| Crystal | Symmetry | Functional | Remark | Result |
|---|---|---|---|---|
| In5GaAl2N8 | Cm | DFT (r2SCAN) | - | unit cell volume 436.5 Å³; number of formula units Z 2; volume per atom 13.64 Å³ |
| In6Ga4P6Sb3As | Pm | DFT (PBE) | - | unit cell volume 545.7 Å³; number of atoms in the cell 20 |
| ZrCuGe | P6_3/mmc | SOGGA | - | volume of the unit cell 94.98 Å³; number of formula units Z 2; volume per atom 15.83 Å³ |
| TiMo2SnS8 | C2/m | GFN1-xTB (tight binding) | doubtful: it relaxed to a cell whose proportions differ from the given one's by over 8% | cell volume (24 atoms) 465.9 Å³; volume per atom 19.41 Å³ |